Calculated properties

We ran r²SCAN on Cu3Li4O6 (Cm, monoclinic) and found that its unscreened plasma frequency is 0.71 eV, its square root of the mean-square Fermi velocity is 1.06 ×10⁵ m/s, its product of electrical resistivity ρ and carrier mean free path λ is 113 ×10⁻¹⁶ Ω m², its smallest intraband plasma frequency is 0.20 eV, its ω_p,max is 0.87 eV and its product of bulk resistivity and mean free path (ρ_0λ) along the optimal axis is 70.6 ×10⁻¹⁶ Ω m².
We ran r²SCAN on Y3Mg3CuZnAl (P-6) and found that its ε_2^inter(3 eV) is 7.2 and its ε_2^inter(5 eV) is 6.7.